Crystal  Method  Remark  Result  observed
junction between Al₀.₃₁₂₅Ga₀.₆₈₇₅As₀.₆₈₇₅Sb₀.₃₁₂₅ and InₓGa₁₋ₓAs (x = 0.625), coherently strained to (001)-oriented InP  HSE06 + SOC  -  electron barrier from the first layer into the second -0.684 eV; hole barrier from the first layer into the second 0.157 eV; calculated first layer's gap 1.06 eV; calculated second layer's gap 0.536 eV  -
junction between GaAs₁₋ₓPₓ (x = 0.0625) and AlAs, coherently strained to (001)-oriented GaAs  HSE06 + SOC  -  electron barrier from the first layer into the second 0.051 eV; hole barrier from the first layer into the second 0.566 eV; calculated first layer's gap 1.354 eV; calculated second layer's gap 1.971 eV  -
junction between β-Ga₂O₃ and β-AlInₓGa₁₋ₓO₃ (x = 0.5), coherently strained to (010)-oriented β-Al₀.₇₅Ga₁.₂₅O₃  a dielectric-dependent hybrid + SOC  -  electron barrier from the first layer into the second -0.0548 eV; calculated first layer's gap 5.20 eV; calculated second layer's gap 5.19 eV  -
Hg0.0625Mg0.9375S/Si0.09375Ge0.90625 on Ge(110)  HSE06 + SOC  this method failed a lab check: barrier for electrons  electron barrier from the first layer into the second -0.126 eV  -
junction between GaN and InₓGa₁₋ₓN (x = 0.125), coherently strained to (0001)-oriented GaN  HSE06 + SOC  -  electron barrier from the first layer into the second -0.339 eV; calculated first layer's gap 3.223 eV; calculated second layer's gap 2.746 eV  -
junction between SrₓCa₁₋ₓHfO₃ (x = 0.5) and SrSnₓTi₁₋ₓO₃ (x = 0.75), coherently strained to (001)-oriented GdScO₃  a dielectric-dependent hybrid + SOC  this method failed a lab check: barrier for electrons  electron barrier from the first layer into the second -1.127 eV  -
junction between InAs₁₋ₓPₓ (x = 0.8125) and GaAs₁₋ₓSbₓ (x = 0.375), coherently strained to (001)-oriented InP  HSE06 + SOC  -  electron barrier from the first layer into the second 0.132 eV; hole barrier from the first layer into the second -0.662 eV; calculated first layer's gap 1.166 eV; calculated second layer's gap 0.637 eV  -
junction between AlₓGa₁₋ₓN (x = 0.25) and AlₓGa₁₋ₓN (x = 0.6875), coherently strained to (0001)-oriented GaN  HSE06 + SOC  -  electron barrier from the first layer into the second 0.545 eV; calculated first layer's gap 3.683 eV; calculated second layer's gap 4.447 eV  -
junction between BaₓPb₁₋ₓTiO₃ (x = 0.5) and Sr₀.₅Pb₀.₅Sn₀.₂₅Ti₀.₇₅O₃, coherently strained to (001)-oriented Sr₀.₅Pb₀.₅Sn₀.₂₅Ti₀.₇₅O₃  a dielectric-dependent hybrid + SOC  this method failed a lab check: barrier for electrons  electron barrier from the first layer into the second 0.138 eV  -
junction between AlₓGa₁₋ₓAs (x = 0.875) and AlAs, coherently strained to (110)-oriented GaAs  HSE06 + SOC  -  electron barrier from the first layer into the second -0.069 eV; hole barrier from the first layer into the second 0.077 eV; calculated first layer's gap 1.961 eV; calculated second layer's gap 1.969 eV  -
junction between ZnS₁₋ₓSeₓ (x = 0.5625) and ZnS₁₋ₓSeₓ (x = 0.3125), coherently strained to (001)-oriented ZnS₀.₄₃₇₅Se₀.₅₆₂₅  HSE06 + SOC  -  electron barrier from the first layer into the second 0.019 eV; hole barrier from the first layer into the second 0.145 eV; calculated first layer's gap 2.693 eV; calculated second layer's gap 2.857 eV  -
junction between In₀.₁₈₇₅Al₀.₀₆₂₅Ga₀.₇₅Sb and AlₓGa₁₋ₓSb (x = 0.4375), coherently strained to (110)-oriented AlSb  HSE06 + SOC  -  electron barrier from the first layer into the second 0.370 eV; hole barrier from the first layer into the second 0.194 eV; calculated first layer's gap 0.490 eV; calculated second layer's gap 1.05 eV  -
junction between GaN and AlₓGa₁₋ₓN (x = 0.3125), coherently strained to (0001)-oriented Al₀.₃₁₂₅Ga₀.₆₈₇₅N  HSE06 + SOC  -  electron barrier from the first layer into the second 0.341 eV; calculated first layer's gap 3.272 eV; calculated second layer's gap 3.878 eV  -
junction between AlP and AlₓGa₁₋ₓP (x = 0.4375), coherently strained to (001)-oriented AlP  HSE06 + SOC  -  electron barrier from the first layer into the second 0.315 eV; hole barrier from the first layer into the second -0.360 eV; calculated first layer's gap 2.250 eV; calculated second layer's gap 2.205 eV  -
AlN/GaN on Al0.35Ga0.65N(10−10)  HSE06 + SOC  -  electron barrier from the first layer into the second -1.17 eV; calculated first layer's gap 5.36 eV; calculated second layer's gap 3.34 eV  the interface of AlN with GaN: conduction band offset = 2 eV (in size, (0001) face)
In0.3125Ga0.6875As0.25Sb0.75/In0.25Al0.75As0.125Sb0.875 on GaSb(001)  HSE06 + SOC  -  electron barrier from the first layer into the second 0.822 eV; hole barrier from the first layer into the second 0.240 eV; calculated first layer's gap 0.313 eV; calculated second layer's gap 1.37 eV  -
junction between GaAs₁₋ₓPₓ (x = 0.125) and AlAs₁₋ₓPₓ (x = 0.5), coherently strained to (001)-oriented GaAs  HSE06 + SOC  -  electron barrier from the first layer into the second -0.200 eV; hole barrier from the first layer into the second 0.722 eV; calculated first layer's gap 1.401 eV; calculated second layer's gap 1.923 eV  -
junction between In₀.₆₂₅Ga₀.₃₇₅As₀.₂₅Sb₀.₇₅ and In₀.₅Al₀.₅As₀.₂₅Sb₀.₇₅, coherently strained to (110)-oriented In₀.₃₇₅Al₀.₆₂₅Sb  HSE06 + SOC  a layer has next to no gap  electron barrier from the first layer into the second 0.499 eV; hole barrier from the first layer into the second 0.199 eV; calculated first layer's gap 0.044 eV; calculated second layer's gap 0.742 eV  -
junction between AlₓGa₁₋ₓSb (x = 0.6875) and AlAs₁₋ₓSbₓ (x = 0.8125), coherently strained to (001)-oriented GaSb  HSE06 + SOC  -  electron barrier from the first layer into the second -0.138 eV; hole barrier from the first layer into the second 0.243 eV; calculated first layer's gap 1.335 eV; calculated second layer's gap 1.441 eV  -
junction between Hg₀.₂₅Zn₀.₇₅S₀.₅₆₂₅Se₀.₄₃₇₅ and ZnSe, coherently strained to (001)-oriented ZnSe  HSE06 + SOC  -  electron barrier from the first layer into the second 0.554 eV; hole barrier from the first layer into the second -0.100 eV; calculated first layer's gap 1.869 eV; calculated second layer's gap 2.323 eV  -